Task: estimate the PBEsol+DMFT result for Cu2La2S5 (P4_2/m, No. 84).
Answer: linear specific heat coefficient γ 9.441 mJ/(mol K²)

Task: estimate the PBEsol+DMFT result for Mo3CrC2N2 (P3m1, No. 156).
Answer: linear specific heat coefficient γ 8.480 mJ/(mol K²)

Q: What does PBEsol+DMFT give for MoAs (P-6m2, No. 187) (uniaxial ε_[0001] = -3%, ε_⊥ = 0)?
A: The linear specific heat coefficient γ is 2.502 mJ/(mol K²).

Q: What does PBEsol+DMFT give for AuVTi2 (P4/mmm, No. 123)?
A: The linear specific heat coefficient γ is 12.888 mJ/(mol K²).

Task: estimate the PBEsol+DMFT result for Ta3Nb3Ir2 (R32).
Answer: linear specific heat coefficient γ 10.744 mJ/(mol K²)

Q: What does PBEsol+DMFT give for Rh (Fm-3m) (-1% biaxial strain in the (110) plane)?
A: The linear specific heat coefficient γ is 3.599 mJ/(mol K²).
Experiment gives unstrained Rh (fcc, Fm-3m) a Sommerfeld coefficient of 4.7 mJ/(mol K²).

Q: What does PBEsol+DMFT give for VNiO4 (C2/m, No. 12) (uniaxial strain ε = +1.5% along [010])?
A: The linear specific heat coefficient γ is 17.400 mJ/(mol K²).

Q: What does PBEsol+DMFT give for W2Ti (I4/mmm, No. 139)?
A: The linear specific heat coefficient γ is 7.404 mJ/(mol K²).

Task: estimate the PBEsol+DMFT result for Al4RuCo5WTi (Pmmm, No. 47).
Answer: linear specific heat coefficient γ 42.18 mJ/(mol K²)

Task: estimate the PBEsol+DMFT result for CuTiHf (P4/nmm, No. 129).
Answer: linear specific heat coefficient γ 3.888 mJ/(mol K²)

Task: estimate the PBEsol+DMFT result for Ni5Co2Ru3 (R-3m, No. 166).
Answer: linear specific heat coefficient γ 56.53 mJ/(mol K²)

Q: What does PBEsol+DMFT give for AgPt2PdO6 (Cmmm, No. 65) (+2.4% (001) biaxial strain, out-of-plane dimension fixed)?
A: The linear specific heat coefficient γ is 14.46 mJ/(mol K²).

Task: estimate the PBEsol+DMFT result for SnPd(10-10) surface (P6_3/mmc, No. 194) (thickness t = 3.5 Å).
Answer: linear specific heat coefficient γ 2.460 mJ/(mol K²)

Q: What does PBEsol+DMFT give for Mn6AlGa (P4/mmm)?
A: The linear specific heat coefficient γ is 144.64 mJ/(mol K²).

Task: estimate the PBEsol+DMFT result for TiZrSi (I4/mmm, No. 139).
Answer: linear specific heat coefficient γ 8.319 mJ/(mol K²)

Task: estimate the PBEsol+DMFT result for AuNb3 (Pm-3n, No. 223) (uniaxial strain ε = +0.75% along [001]).
Answer: linear specific heat coefficient γ 21.320 mJ/(mol K²)
When unstrained AuNb3 (A15, Pm-3n) is measured, the Sommerfeld coefficient is 22.84 mJ/(mol K²).

Task: estimate the PBEsol+DMFT result for BaVNiSb2 (I-4m2).
Answer: linear specific heat coefficient γ 64.05 mJ/(mol K²)

Q: What does PBEsol+DMFT give for Sn2VTa (I4mm, No. 107)?
A: The linear specific heat coefficient γ is 10.476 mJ/(mol K²).

Q: What does PBEsol+DMFT give for TaTi2MgO6 (R3, No. 146) (+0.8% equibiaxial strain in (0001))?
A: The linear specific heat coefficient γ is 26.92 mJ/(mol K²).

Q: What does PBEsol+DMFT give for Nb2Co (P-3m1)?
A: The linear specific heat coefficient γ is 20.535 mJ/(mol K²).

Q: What does PBEsol+DMFT give for Ga4NbO8 (C2/m) (remark: doubtful: the k-mesh, or the interpolation on it, may be too coarse)?
A: The linear specific heat coefficient γ is 11.13 mJ/(mol K²).

Task: estimate the PBEsol+DMFT result for NiIr7 (Fm-3m).
Answer: linear specific heat coefficient γ 41.800 mJ/(mol K²)

Q: What does PBEsol+DMFT give for TiSc2O (P6_3/mmc, No. 194)?
A: The linear specific heat coefficient γ is 9.500 mJ/(mol K²).

Task: estimate the PBEsol+DMFT result for Pb3InRu2 (Fmmm, No. 69).
Answer: linear specific heat coefficient γ 15.324 mJ/(mol K²)